Simulation summary

We ran HSE06 + spin-orbit coupling on valence-band holes in monoclinic strontium yttrium niobate [P2$_1$/c, no. 14] (remark: The holes are so heavy that they may hop rather than move in bands, which the calculation assumes) and found that its Seebeck coefficient at 900 K and a carrier concentration of 1e+18 cm⁻³ is 911 μV/K, its Seebeck coefficient at 900 K and a carrier concentration of 1e+19 cm⁻³ is 713 μV/K, its Seebeck coefficient at 900 K and a carrier concentration of 1e+20 cm⁻³ is 514 μV/K and its Seebeck coefficient at 900 K and a carrier concentration of 1e+21 cm⁻³ is 317 μV/K.
We ran HSE06 + spin-orbit coupling on valence-band holes in tetragonal strontium tin phosphide SrSnP [P4/nmm, no. 129] and found that its Seebeck coefficient at 900 K and a carrier concentration of 1e+21 cm⁻³ is -11 μV/K.
We ran r2SCAN + spin-orbit coupling on valence-band holes in triclinic titanium tin oxide TiSn$_4$O$_{10}$ [P-1, no. 2] and found that its Seebeck coefficient at 900 K and a carrier concentration of 1e+18 cm⁻³ is 697 μV/K, its Seebeck coefficient at 900 K and a carrier concentration of 1e+19 cm⁻³ is 499 μV/K, its Seebeck coefficient at 900 K and a carrier concentration of 1e+20 cm⁻³ is 304 μV/K and its Seebeck coefficient at 900 K and a carrier concentration of 1e+21 cm⁻³ is 128 μV/K.
We ran HSE06 + spin-orbit coupling on negative charge carriers (e⁻) in orthorhombic InSbS$_3$ [Pnma, no. 62] and found that its Seebeck coefficient at 900 K and a carrier concentration of 1e+18 cm⁻³ is -596 μV/K, its Seebeck coefficient at 900 K and a carrier concentration of 1e+19 cm⁻³ is -398 μV/K, its Seebeck coefficient at 900 K and a carrier concentration of 1e+20 cm⁻³ is -207 μV/K and its Seebeck coefficient at 900 K and a carrier concentration of 1e+21 cm⁻³ is -74 μV/K.
When valence-band holes in tetragonal Ca$_2$SeS [P4/nmm, no. 129] is calculated with HSE06 + spin-orbit coupling, the Seebeck coefficient at 900 K and a carrier concentration of 1e+18 cm⁻³ is 630 μV/K, the Seebeck coefficient at 900 K and a carrier concentration of 1e+19 cm⁻³ is 433 μV/K, the Seebeck coefficient at 900 K and a carrier concentration of 1e+20 cm⁻³ is 243 μV/K and the Seebeck coefficient at 900 K and a carrier concentration of 1e+21 cm⁻³ is 95 μV/K.
We ran HSE06 + spin-orbit coupling on holes in SrTi(PO4)2 [C2/c] and found that its Seebeck coefficient at 900 K and a carrier concentration of 1e+18 cm⁻³ is 842 μV/K, its Seebeck coefficient at 900 K and a carrier concentration of 1e+19 cm⁻³ is 643 μV/K, its Seebeck coefficient at 900 K and a carrier concentration of 1e+20 cm⁻³ is 445 μV/K and its Seebeck coefficient at 900 K and a carrier concentration of 1e+21 cm⁻³ is 246 μV/K.
When electrons in B20 CoSi [P213] is calculated with r2SCAN + spin-orbit coupling (remark: The undoped crystal's own electrons and holes change the coefficient by 10 μV/K or more up to 10²⁰ per cm³ at 300 K, up to 10²¹ at 600 K and up to 10²¹ at 900 K, and the second set's often at heavier doping and lower temperature too. Those values, of which some even have their sign reversed, hang on the overlap, and on giving electrons and holes the same relaxation time. HSE06 gives these bands no gap), the Seebeck coefficient at 900 K and a carrier concentration of 1e+18 cm⁻³ is -33 μV/K, the Seebeck coefficient at 900 K and a carrier concentration of 1e+19 cm⁻³ is -33 μV/K, the Seebeck coefficient at 900 K and a carrier concentration of 1e+20 cm⁻³ is -38 μV/K and the Seebeck coefficient at 900 K and a carrier concentration of 1e+21 cm⁻³ is -73 μV/K.
We ran r2SCAN + spin-orbit coupling on valence-band holes in orthorhombic Sr$_2$BN$_2$F [Pnma, no. 62] and found that its Seebeck coefficient at 900 K and a carrier concentration of 1e+18 cm⁻³ is 689 μV/K, its Seebeck coefficient at 900 K and a carrier concentration of 1e+19 cm⁻³ is 491 μV/K, its Seebeck coefficient at 900 K and a carrier concentration of 1e+20 cm⁻³ is 295 μV/K and its Seebeck coefficient at 900 K and a carrier concentration of 1e+21 cm⁻³ is 120 μV/K.
When valence-band holes in monoclinic HgAg$_2$GeSe$_3$S [Cm, no. 8] is calculated with r2SCAN + spin-orbit coupling (remark: The undoped crystal's own electrons and holes change the coefficient by 10 μV/K or more up to 10¹⁹ per cm³ at 600 K and up to 10²⁰ at 900 K, and the second set's often at heavier doping and lower temperature too. Those values, of which some even have their sign reversed, hang on the gap, and on giving electrons and holes the same relaxation time. r2SCAN usually makes a gap too narrow. HSE06 gives these bands a gap of 0.82 eV), the Seebeck coefficient at 900 K and a carrier concentration of 1e+18 cm⁻³ is -123 μV/K, the Seebeck coefficient at 900 K and a carrier concentration of 1e+19 cm⁻³ is 56 μV/K, the Seebeck coefficient at 900 K and a carrier concentration of 1e+20 cm⁻³ is 317 μV/K and the Seebeck coefficient at 900 K and a carrier concentration of 1e+21 cm⁻³ is 162 μV/K.
We ran HSE06 + spin-orbit coupling on negative charge carriers (e⁻) in tetragonal copper aluminum tin selenide CuAlSnSe$_4$ [I-4, no. 82] and found that its Seebeck coefficient at 900 K and a carrier concentration of 1e+18 cm⁻³ is -552 μV/K, its Seebeck coefficient at 900 K and a carrier concentration of 1e+19 cm⁻³ is -362 μV/K, its Seebeck coefficient at 900 K and a carrier concentration of 1e+20 cm⁻³ is -212 μV/K and its Seebeck coefficient at 900 K and a carrier concentration of 1e+21 cm⁻³ is -99 μV/K.
When electrons in Cd2Ru(CN)6 [P-31m] is calculated with r2SCAN + spin-orbit coupling, the Seebeck coefficient at 900 K and a carrier concentration of 1e+18 cm⁻³ is -658 μV/K, the Seebeck coefficient at 900 K and a carrier concentration of 1e+19 cm⁻³ is -461 μV/K, the Seebeck coefficient at 900 K and a carrier concentration of 1e+20 cm⁻³ is -274 μV/K and the Seebeck coefficient at 900 K and a carrier concentration of 1e+21 cm⁻³ is -138 μV/K.
When holes in Bi2Cu2O2TeS [P4mm] is calculated with HSE06 + spin-orbit coupling, the Seebeck coefficient at 900 K and a carrier concentration of 1e+18 cm⁻³ is 23 μV/K, the Seebeck coefficient at 900 K and a carrier concentration of 1e+19 cm⁻³ is 76 μV/K, the Seebeck coefficient at 900 K and a carrier concentration of 1e+20 cm⁻³ is 259 μV/K and the Seebeck coefficient at 900 K and a carrier concentration of 1e+21 cm⁻³ is 124 μV/K.
When electrons in MgHg3Te4 [I-42m] is calculated with HSE06 + spin-orbit coupling, the Seebeck coefficient at 900 K and a carrier concentration of 1e+18 cm⁻³ is -258 μV/K and the Seebeck coefficient at 900 K and a carrier concentration of 1e+19 cm⁻³ is -133 μV/K.
We ran r2SCAN + spin-orbit coupling on negative charge carriers (e⁻) in O3-RhNaO$_2$ and found that its Seebeck coefficient at 900 K and a carrier concentration of 1e+18 cm⁻³ is -792 μV/K, its Seebeck coefficient at 900 K and a carrier concentration of 1e+19 cm⁻³ is -594 μV/K, its Seebeck coefficient at 900 K and a carrier concentration of 1e+20 cm⁻³ is -396 μV/K and its Seebeck coefficient at 900 K and a carrier concentration of 1e+21 cm⁻³ is -206 μV/K.
When negative charge carriers (e⁻) in tetragonal cobalt palladium phosphide CoPdP [P4/nmm, no. 129] is calculated with HSE06 + spin-orbit coupling, the Seebeck coefficient at 900 K and a carrier concentration of 1e+18 cm⁻³ is -18 μV/K, the Seebeck coefficient at 900 K and a carrier concentration of 1e+19 cm⁻³ is -18 μV/K, the Seebeck coefficient at 900 K and a carrier concentration of 1e+20 cm⁻³ is -19 μV/K and the Seebeck coefficient at 900 K and a carrier concentration of 1e+21 cm⁻³ is -31 μV/K.
When negative charge carriers (e⁻) in triclinic triarsenic acid [P-1, no. 2] is calculated with r2SCAN + spin-orbit coupling, the Seebeck coefficient at 900 K and a carrier concentration of 1e+18 cm⁻³ is -560 μV/K, the Seebeck coefficient at 900 K and a carrier concentration of 1e+19 cm⁻³ is -363 μV/K and the Seebeck coefficient at 900 K and a carrier concentration of 1e+20 cm⁻³ is -178 μV/K.